Simulation summary

| Compound | Space group | Method | Remark | Result |
|---|---|---|---|---|
| Hf<sub>3</sub>ZrSe<sub>8</sub> | P1 | r²SCAN | - | mean nearest-neighbour (NN) distance of hafnium for a coordination number of 7 2.739 Å |
| Si<sub>0.84</sub>P<sub>0.11</sub>B<sub>0.05</sub>O<sub>2.03</sub> glass | - | r²SCAN with HSE06's shift | a learned potential made the glass | calculated optical band gap E<sub>g</sub> from the Tauc plot 7.966 eV; n at 633 nm 1.457 |